First-principles data

HSE06 with spin–orbit coupling gives BiInS2 (C2/m, No. 12) an electrical conductivity divided by relaxation time (undoped, third-best conducting axis, 300 K) of 8.2 ×10¹⁸ per Ω m s, an electrical conductivity divided by relaxation time (undoped, third-best conducting axis, 600 K) of 8.3 ×10¹⁸ per Ω m s and an electrical conductivity divided by relaxation time (undoped, third-best conducting axis, 900 K) of 9.2 ×10¹⁸ per Ω m s. r²SCAN with spin–orbit coupling predicts that tetragonal CsAuCl3 perovskite (I4/mmm, No. 139) (remark: The undoped crystal's own electrons and holes change the coefficient by 10 μV/K or more up to 10¹⁸ per cm³ at 600 K and up to 10¹⁹ at 900 K, and the second set's often at heavier doping and lower temperature too. Those values, of which some even have their sign reversed, hang on the gap, and on giving electrons and holes the same relaxation time. r2SCAN usually makes a gap too narrow. HSE06 gives these bands a gap of 0.94 eV) has a conductivity-to-relaxation-time ratio (undoped, a direction, 300 K) of 0.00046 ×10¹⁸ per Ω m s, a conductivity-to-relaxation-time ratio (undoped, a direction, 600 K) of 0.17 ×10¹⁸ per Ω m s, a conductivity-to-relaxation-time ratio (undoped, a direction, 900 K) of 1.5 ×10¹⁸ per Ω m s, an undoped electrical conductivity over relaxation time along the c axis at room temperature of 3.2e-05 ×10¹⁸ per Ω m s, an undoped electrical conductivity over relaxation time along the c axis at 600 K of 0.012 ×10¹⁸ per Ω m s and an undoped electrical conductivity over relaxation time along the c axis at 900 K of 0.11 ×10¹⁸ per Ω m s. r²SCAN with spin–orbit coupling gives Sr2ZnZrS5 (Cmc21, No. 36) (remark: The undoped crystal's own electrons and holes change the coefficient by 10 μV/K or more up to 10¹⁸ per cm³ at 900 K, and the second set's often at heavier doping and lower temperature too. Those values hang on the gap, and on giving electrons and holes the same relaxation time. r2SCAN usually makes a gap too narrow. HSE06 gives these bands a gap of 1.73 eV) an undoped conductivity σ divided by scattering time τ at 600 K of 5.6e-05 ×10¹⁸ per Ω m s and an undoped conductivity σ divided by scattering time τ at 900 K of 0.0050 ×10¹⁸ per Ω m s. r²SCAN with spin–orbit coupling gives LaP7 (P21/c, No. 14) (remark: The undoped crystal's own electrons and holes change the coefficient by 10 μV/K or more up to 10¹⁹ per cm³ at 900 K, and the second set's often at heavier doping and lower temperature too. Those values hang on the gap, and on giving electrons and holes the same relaxation time. r2SCAN usually makes a gap too narrow. HSE06 gives these bands a gap of 1.43 eV) an undoped conductivity σ divided by scattering time τ at 600 K of 0.00050 ×10¹⁸ per Ω m s and an undoped conductivity σ divided by scattering time τ at 900 K of 0.023 ×10¹⁸ per Ω m s. r²SCAN with spin–orbit coupling predicts that Sn4SeS3 (Pm) (remark: The undoped crystal's own electrons and holes change the coefficient by 10 μV/K or more up to 10¹⁸ per cm³ at 900 K, and the second set's often at heavier doping and lower temperature too. Those values hang on the gap, and on giving electrons and holes the same relaxation time. r2SCAN usually makes a gap too narrow. HSE06 gives these bands a gap of 0.99 eV) has an intrinsic conductivity normalised by the scattering time τ along the axis of highest σ at 600 K of 0.0025 ×10¹⁸ per Ω m s, an intrinsic conductivity normalised by the scattering time τ along the axis of highest σ at 900 K of 0.064 ×10¹⁸ per Ω m s, an undoped electrical conductivity over relaxation time along the second principal axis at 600 K of 0.0017 ×10¹⁸ per Ω m s, an undoped electrical conductivity over relaxation time along the second principal axis at 900 K of 0.045 ×10¹⁸ per Ω m s, an electrical conductivity divided by relaxation time (undoped, third-best conducting axis, 600 K) of 0.00068 ×10¹⁸ per Ω m s and an electrical conductivity divided by relaxation time (undoped, third-best conducting axis, 900 K) of 0.025 ×10¹⁸ per Ω m s. r²SCAN with spin–orbit coupling gives LaTaON2 (Fmmm) (remark: The undoped crystal's own electrons and holes change the coefficient by 10 μV/K or more up to 10¹⁹ per cm³ at 900 K, and the second set's often at heavier doping and lower temperature too. Those values hang on the gap, and on giving electrons and holes the same relaxation time. r2SCAN usually makes a gap too narrow. HSE06 gives these bands a gap of 1.60 eV) a conductivity-to-relaxation-time ratio (undoped, a direction, 600 K) of 0.00043 ×10¹⁸ per Ω m s, a conductivity-to-relaxation-time ratio (undoped, a direction, 900 K) of 0.019 ×10¹⁸ per Ω m s, an intrinsic b-axis conductivity normalised by the relaxation time τ at 600 K of 0.00096 ×10¹⁸ per Ω m s, an intrinsic b-axis conductivity normalised by the relaxation time τ at 900 K of 0.046 ×10¹⁸ per Ω m s, an undoped electrical conductivity over relaxation time along the c axis at 600 K of 0.0016 ×10¹⁸ per Ω m s and an undoped electrical conductivity over relaxation time along the c axis at 900 K of 0.072 ×10¹⁸ per Ω m s. r²SCAN with spin–orbit coupling predicts that cubic silver oxide (remark: The undoped crystal's own electrons and holes change the coefficient by 10 μV/K or more up to 10¹⁹ per cm³ at 300 K, up to 10²⁰ at 600 K and up to 10²⁰ at 900 K, and the second set's often at heavier doping and lower temperature too. Those values, of which some even have their sign reversed, hang on the gap, and on giving electrons and holes the same relaxation time. r2SCAN usually makes a gap too narrow. HSE06 gives these bands a gap of 0.99 eV) has an undoped conductivity σ divided by scattering time τ at room temperature of 0.13 ×10¹⁸ per Ω m s, an undoped conductivity σ divided by scattering time τ at 600 K of 1.0 ×10¹⁸ per Ω m s and an undoped conductivity σ divided by scattering time τ at 900 K of 2.8 ×10¹⁸ per Ω m s. HSE06 with spin–orbit coupling predicts that Sn2S3 (tin sesquisulfide) (P21/m, No. 11) has an undoped conductivity σ divided by scattering time τ at 600 K of 0.00072 ×10¹⁸ per Ω m s and an undoped conductivity σ divided by scattering time τ at 900 K of 0.030 ×10¹⁸ per Ω m s. HSE06 with spin–orbit coupling predicts that chalcopyrite ZnSnAs2 (I-42d) has a conductivity-to-relaxation-time ratio (undoped, a direction, 600 K) of 0.0031 ×10¹⁸ per Ω m s, a conductivity-to-relaxation-time ratio (undoped, a direction, 900 K) of 0.055 ×10¹⁸ per Ω m s, an undoped electrical conductivity over relaxation time along the c axis at 600 K of 0.0029 ×10¹⁸ per Ω m s and an undoped electrical conductivity over relaxation time along the c axis at 900 K of 0.052 ×10¹⁸ per Ω m s. HSE06 with spin–orbit coupling gives pyrite-type zinc diselenide (Pa-3, No. 205) an undoped conductivity σ divided by scattering time τ at 900 K of 0.00082 ×10¹⁸ per Ω m s. r²SCAN with spin–orbit coupling gives Si7C (P-43m, No. 215) (remark: The undoped crystal's own electrons and holes change the coefficient by 10 μV/K or more up to 10²⁰ per cm³ at 300 K, up to 10²⁰ at 600 K and up to 10²⁰ at 900 K, and the second set's often at heavier doping and lower temperature too. Those values hang on the overlap, and on giving electrons and holes the same relaxation time. r2SCAN can close a real gap. HSE06 gives these bands a gap of 0.20 eV) an undoped conductivity σ divided by scattering time τ at room temperature of 8.9 ×10¹⁸ per Ω m s, an undoped conductivity σ divided by scattering time τ at 600 K of 11 ×10¹⁸ per Ω m s and an undoped conductivity σ divided by scattering time τ at 900 K of 15 ×10¹⁸ per Ω m s. r²SCAN with spin–orbit coupling gives CaMg2P2 (P-3m1, No. 164) an undoped conductivity σ divided by scattering time τ at 900 K of 0.00020 ×10¹⁸ per Ω m s. r²SCAN with spin–orbit coupling predicts that VRuAs (F-43m, No. 216) (remark: The undoped crystal's own electrons and holes change the coefficient by 10 μV/K or more up to 10¹⁹ per cm³ at 600 K and up to 10²⁰ at 900 K, and the second set's often at heavier doping and lower temperature too. Those values, of which some even have their sign reversed, hang on the gap, and on giving electrons and holes the same relaxation time. r2SCAN usually makes a gap too narrow. HSE06 gives these bands a gap of 1.08 eV) has an undoped conductivity σ divided by scattering time τ at room temperature of 0.0012 ×10¹⁸ per Ω m s, an undoped conductivity σ divided by scattering time τ at 600 K of 0.23 ×10¹⁸ per Ω m s and an undoped conductivity σ divided by scattering time τ at 900 K of 1.8 ×10¹⁸ per Ω m s. HSE06 with spin–orbit coupling gives Cu3PO4 (copper(I) phosphate) (P-43m, No. 215) an undoped conductivity σ divided by scattering time τ at 600 K of 0.00013 ×10¹⁸ per Ω m s and an undoped conductivity σ divided by scattering time τ at 900 K of 0.0097 ×10¹⁸ per Ω m s. r²SCAN with spin–orbit coupling gives CaCdPb (P-62m, No. 189) (remark: The undoped crystal's own electrons and holes change the coefficient by 10 μV/K or more up to 10²⁰ per cm³ at 300 K, up to 10²¹ at 600 K and up to 10²¹ at 900 K, and the second set's often at heavier doping and lower temperature too. Those values, of which some even have their sign reversed, hang on the overlap, and on giving electrons and holes the same relaxation time. r2SCAN can close a real gap. HSE06 gives these bands no gap) an undoped conductivity σ divided by scattering time τ at room temperature of 99 ×10¹⁸ per Ω m s, an undoped conductivity σ divided by scattering time τ at 600 K of 98 ×10¹⁸ per Ω m s and an undoped conductivity σ divided by scattering time τ at 900 K of 98 ×10¹⁸ per Ω m s. r²SCAN with spin–orbit coupling predicts that AuBr (gold(I) bromide) (P42/ncm, No. 138) has an undoped conductivity σ divided by scattering time τ at 900 K of 0.00026 ×10¹⁸ per Ω m s. HSE06 with spin–orbit coupling gives Al2GeO (I-42d, No. 122) a conductivity-to-relaxation-time ratio (undoped, a direction, 300 K) of 20 ×10¹⁸ per Ω m s, a conductivity-to-relaxation-time ratio (undoped, a direction, 600 K) of 23 ×10¹⁸ per Ω m s, a conductivity-to-relaxation-time ratio (undoped, a direction, 900 K) of 28 ×10¹⁸ per Ω m s, an undoped electrical conductivity over relaxation time along the c axis at room temperature of 14 ×10¹⁸ per Ω m s, an undoped electrical conductivity over relaxation time along the c axis at 600 K of 17 ×10¹⁸ per Ω m s and an undoped electrical conductivity over relaxation time along the c axis at 900 K of 20 ×10¹⁸ per Ω m s. r²SCAN with spin–orbit coupling gives BeCdSn2P4 (I-4) a conductivity-to-relaxation-time ratio (undoped, a direction, 600 K) of 9.9e-05 ×10¹⁸ per Ω m s, a conductivity-to-relaxation-time ratio (undoped, a direction, 900 K) of 0.0084 ×10¹⁸ per Ω m s, an undoped electrical conductivity over relaxation time along the c axis at 600 K of 6e-05 ×10¹⁸ per Ω m s and an undoped electrical conductivity over relaxation time along the c axis at 900 K of 0.0049 ×10¹⁸ per Ω m s. r²SCAN with spin–orbit coupling predicts that Ca2Sb2O2Se3 (C2/m, No. 12) (remark: The undoped crystal's own electrons and holes change the coefficient by 10 μV/K or more up to 10¹⁸ per cm³ at 600 K and up to 10¹⁹ at 900 K, and the second set's often at heavier doping and lower temperature too. Those values hang on the gap, and on giving electrons and holes the same relaxation time. r2SCAN usually makes a gap too narrow. HSE06 gives these bands a gap of 0.63 eV) has an electrical conductivity divided by relaxation time (undoped, third-best conducting axis, 300 K) of 0.00013 ×10¹⁸ per Ω m s, an electrical conductivity divided by relaxation time (undoped, third-best conducting axis, 600 K) of 0.019 ×10¹⁸ per Ω m s and an electrical conductivity divided by relaxation time (undoped, third-best conducting axis, 900 K) of 0.13 ×10¹⁸ per Ω m s. r²SCAN with spin–orbit coupling gives Zr3Al4C6 (R-3m, No. 166) (remark: The undoped crystal's own electrons and holes change the coefficient by 10 μV/K or more up to 10²¹ per cm³ at 300 K, up to 10²¹ at 600 K and up to 10²¹ at 900 K, and the second set's often at heavier doping and lower temperature too. Those values hang on the overlap, and on giving electrons and holes the same relaxation time. r2SCAN can close a real gap. HSE06 gives these bands no gap) a conductivity-to-relaxation-time ratio (undoped, a direction, 300 K) of 190 ×10¹⁸ per Ω m s, a conductivity-to-relaxation-time ratio (undoped, a direction, 600 K) of 200 ×10¹⁸ per Ω m s, a conductivity-to-relaxation-time ratio (undoped, a direction, 900 K) of 200 ×10¹⁸ per Ω m s, an undoped electrical conductivity over relaxation time along the c axis at room temperature of 15 ×10¹⁸ per Ω m s, an undoped electrical conductivity over relaxation time along the c axis at 600 K of 16 ×10¹⁸ per Ω m s and an undoped electrical conductivity over relaxation time along the c axis at 900 K of 17 ×10¹⁸ per Ω m s. r²SCAN with spin–orbit coupling gives GaAlSb2 (P-4m2, No. 115) (remark: The undoped crystal's own electrons and holes change the coefficient by 10 μV/K or more up to 10¹⁸ per cm³ at 600 K and up to 10¹⁹ at 900 K, and the second set's often at heavier doping and lower temperature too. Those values hang on the gap, and on giving electrons and holes the same relaxation time. r2SCAN usually makes a gap too narrow. HSE06 gives these bands a gap of 0.86 eV) a conductivity-to-relaxation-time ratio (undoped, a direction, 300 K) of 2.8e-05 ×10¹⁸ per Ω m s, a conductivity-to-relaxation-time ratio (undoped, a direction, 600 K) of 0.018 ×10¹⁸ per Ω m s, a conductivity-to-relaxation-time ratio (undoped, a direction, 900 K) of 0.21 ×10¹⁸ per Ω m s, an undoped electrical conductivity over relaxation time along the c axis at room temperature of 2.8e-05 ×10¹⁸ per Ω m s, an undoped electrical conductivity over relaxation time along the c axis at 600 K of 0.018 ×10¹⁸ per Ω m s and an undoped electrical conductivity over relaxation time along the c axis at 900 K of 0.20 ×10¹⁸ per Ω m s. r²SCAN with spin–orbit coupling gives PdSb2S4 (P21/c, No. 14) (remark: The undoped crystal's own electrons and holes change the coefficient by 10 μV/K or more up to 10¹⁹ per cm³ at 900 K, and the second set's often at heavier doping and lower temperature too. Those values hang on the gap, and on giving electrons and holes the same relaxation time. r2SCAN usually makes a gap too narrow. HSE06 gives these bands a gap of 1.40 eV) an undoped conductivity σ divided by scattering time τ at 600 K of 0.0035 ×10¹⁸ per Ω m s and an undoped conductivity σ divided by scattering time τ at 900 K of 0.083 ×10¹⁸ per Ω m s. HSE06 with spin–orbit coupling predicts that BaCaMgP2 (Cmc21, No. 36) has an undoped conductivity σ divided by scattering time τ at 900 K of 0.0010 ×10¹⁸ per Ω m s. HSE06 with spin–orbit coupling gives Cd2SeS (P3m1, No. 156) a conductivity-to-relaxation-time ratio (undoped, a direction, 900 K) of 0.00018 ×10¹⁸ per Ω m s and an undoped electrical conductivity over relaxation time along the c axis at 900 K of 0.00017 ×10¹⁸ per Ω m s. HSE06 with spin–orbit coupling predicts that YSc2N3 (P-3m1, No. 164) has an undoped conductivity σ divided by scattering time τ at 600 K of 0.0011 ×10¹⁸ per Ω m s and an undoped conductivity σ divided by scattering time τ at 900 K of 0.042 ×10¹⁸ per Ω m s. r²SCAN with spin–orbit coupling gives HgCdTeS (R3m) (remark: The undoped crystal's own electrons and holes change the coefficient by 10 μV/K or more up to 10¹⁹ per cm³ at 300 K, up to 10¹⁹ at 600 K and up to 10²⁰ at 900 K, and the second set's often at heavier doping and lower temperature too. Those values, of which some even have their sign reversed, hang on the gap, and on giving electrons and holes the same relaxation time. r2SCAN can close a real gap. HSE06 gives these bands a gap of 0.04 eV) a conductivity-to-relaxation-time ratio (undoped, a direction, 300 K) of 0.94 ×10¹⁸ per Ω m s, a conductivity-to-relaxation-time ratio (undoped, a direction, 600 K) of 2.6 ×10¹⁸ per Ω m s, a conductivity-to-relaxation-time ratio (undoped, a direction, 900 K) of 4.5 ×10¹⁸ per Ω m s, an undoped electrical conductivity over relaxation time along the c axis at room temperature of 0.34 ×10¹⁸ per Ω m s, an undoped electrical conductivity over relaxation time along the c axis at 600 K of 1.2 ×10¹⁸ per Ω m s and an undoped electrical conductivity over relaxation time along the c axis at 900 K of 2.3 ×10¹⁸ per Ω m s. HSE06 with spin–orbit coupling gives SrAg2SiSe2S2 (C2) an undoped conductivity σ divided by scattering time τ at 900 K of 0.00073 ×10¹⁸ per Ω m s. HSE06 with spin–orbit coupling predicts that In2S (indium(I) sulfide) (P31m, No. 157) has a conductivity-to-relaxation-time ratio (undoped, a direction, 300 K) of 35 ×10¹⁸ per Ω m s, a conductivity-to-relaxation-time ratio (undoped, a direction, 600 K) of 40 ×10¹⁸ per Ω m s, a conductivity-to-relaxation-time ratio (undoped, a direction, 900 K) of 49 ×10¹⁸ per Ω m s, an undoped electrical conductivity over relaxation time along the c axis at room temperature of 19 ×10¹⁸ per Ω m s, an undoped electrical conductivity over relaxation time along the c axis at 600 K of 25 ×10¹⁸ per Ω m s and an undoped electrical conductivity over relaxation time along the c axis at 900 K of 35 ×10¹⁸ per Ω m s. r²SCAN with spin–orbit coupling gives Ba3Sr2CaTe6 (C2/m) an undoped conductivity σ divided by scattering time τ at 900 K of 0.00025 ×10¹⁸ per Ω m s. r²SCAN with spin–orbit coupling gives CuTaO3 (C2/m, No. 12) (remark: The undoped crystal's own electrons and holes change the coefficient by 10 μV/K or more up to 10¹⁸ per cm³ at 900 K, and the second set's often at heavier doping and lower temperature too. Those values hang on the gap, and on giving electrons and holes the same relaxation time. r2SCAN usually makes a gap too narrow. HSE06 gives these bands a gap of 2.84 eV; The holes are so heavy that they may hop rather than move in bands, which the calculation assumes) an undoped conductivity σ divided by scattering time τ at 900 K of 0.00019 ×10¹⁸ per Ω m s. HSE06 with spin–orbit coupling predicts that CuGa2AsSe2 (I-4m2, No. 119) has a conductivity-to-relaxation-time ratio (undoped, a direction, 600 K) of 0.0010 ×10¹⁸ per Ω m s, a conductivity-to-relaxation-time ratio (undoped, a direction, 900 K) of 0.030 ×10¹⁸ per Ω m s, an undoped electrical conductivity over relaxation time along the c axis at 600 K of 0.00094 ×10¹⁸ per Ω m s and an undoped electrical conductivity over relaxation time along the c axis at 900 K of 0.027 ×10¹⁸ per Ω m s. r²SCAN with spin–orbit coupling predicts that SrAg2GeSeS3 (P1) (remark: The undoped crystal's own electrons and holes change the coefficient by 10 μV/K or more up to 10¹⁸ per cm³ at 900 K, and the second set's often at heavier doping and lower temperature too. Those values hang on the gap, and on giving electrons and holes the same relaxation time. r2SCAN usually makes a gap too narrow. HSE06 gives these bands a gap of 1.25 eV) has an intrinsic conductivity normalised by the scattering time τ along the axis of highest σ at 600 K of 0.0035 ×10¹⁸ per Ω m s, an intrinsic conductivity normalised by the scattering time τ along the axis of highest σ at 900 K of 0.067 ×10¹⁸ per Ω m s, an undoped electrical conductivity over relaxation time along the second principal axis at 600 K of 0.0027 ×10¹⁸ per Ω m s, an undoped electrical conductivity over relaxation time along the second principal axis at 900 K of 0.052 ×10¹⁸ per Ω m s, an electrical conductivity divided by relaxation time (undoped, third-best conducting axis, 600 K) of 0.0016 ×10¹⁸ per Ω m s and an electrical conductivity divided by relaxation time (undoped, third-best conducting axis, 900 K) of 0.031 ×10¹⁸ per Ω m s.